First-principles data

compound	symmetry	case	theory	remark	result
La2NiTiO6	P-1, #2	-	a learned potential, harmonic, on a structure that the potential relaxed and DFT didn't	-	wavenumber of the lowest-lying q = 0 optical phonon computed with an ML potential (negative for an unstable mode) 72 cm⁻¹; highest Γ-point phonon frequency without LO-TO splitting (machine-learning potential) 759 cm⁻¹; phonon ω_min over cell-doubling q (ML potential, < 0 if imaginary) 50 cm⁻¹
MnPtF6	R-3	(10-10) surface, 6.0 Å film	DFT (PBEsol)	not the ground state	vacuum work function 7.64 eV